r²SCAN predicts that Li5CoO4 [C2] has a volume of the conventional unit cell of 370.4 Å³ and a number of formula units Z of 4.
GFN1-xTB (tight binding) predicts that B20 CoSi has a unit cell volume of 91.92 Å³ and a number of formula units Z of 4.